DFT results

When Sb2SeBr (R-3m) is calculated with r2SCAN+rVV10, the hole eff. mass (ab plane) is 0.27 m0.